Calculated properties

* beta-ruthenium tetraphosphide: PBE total magnetic moment per atom 0.00 μB per atom